Computed values

PdBeS2 [P4_2/mmc, No. 131] by hybrid DFT (HSE06) -> volume of the unit cell (Z = 2) 131.8 Å³, volume per atom 16.48 Å³
Rb2NaAs [Cmcm] by DFT (r2SCAN) -> unit cell volume 575.0 Å³, number of atoms in the cell 16